r²SCAN+rVV10 gives a-C55Si45 (2.660 g/cm3) (remark: a learned potential made the glass; the glass is under strong stress) a pressure of -12.5 GPa.